1. orthorhombic diruthenium trisilicide: DFT (r2SCAN) number of electrons in occupied 4d states per Ru atom 7.5, mean energy of the filled ruthenium 4d states measured from the valence band edge -3.14 eV, number of electrons in occupied 3p states per Si atom 2.5, mean energy of the filled silicon 3p states measured from the valence band edge -4.32 eV
2. MnVSe4 (#10): r2SCAN+rVV10 number of electrons in occupied 3d states per Mn atom 5.3, mean energy of the filled manganese 3d states measured from the Fermi level -3.40 eV, number of electrons in occupied 3d states per V atom 3.7, mean energy of the filled vanadium 3d states measured from the Fermi level -2.08 eV, number of electrons in occupied 4p states per Se atom 4.5, mean energy of the filled selenium 4p states measured from the Fermi level -3.01 eV
3. ZrTiBr6 (#2): r2SCAN+U+rVV10 number of electrons in occupied 4d states per Zr atom 2.6, number of electrons in occupied 3d states per Ti atom 2.6, mean energy of the filled titanium 3d states measured from the valence band edge -1.49 eV, number of electrons in occupied 4p states per Br atom 5.3, mean energy of the filled bromine 4p states measured from the valence band edge -3.22 eV
4. CrB-type ThIr: DFT (r2SCAN) number of electrons in occupied 6d states per Th atom 2.7, mean energy of the filled thorium 6d states measured from the Fermi level -2.93 eV, number of electrons in occupied 5f states per Th atom 0.6, mean energy of the filled thorium 5f states measured from the Fermi level -2.20 eV, number of electrons in occupied 5d states per Ir atom 7.9, mean energy of the filled iridium 5d states measured from the Fermi level -2.85 eV